Calculated properties

With r2SCAN, we obtain for tetragonal LaZn2Ge2 in I4/mmm a stiffness matrix element C11 of 149 GPa, a stiffness matrix element C12 of 36.1 GPa, a stiffness matrix element C13 of 59.9 GPa, a stiffness matrix element C33 of 104 GPa, a stiffness matrix element C44 of 14.9 GPa and a stiffness matrix element C66 of 41.8 GPa.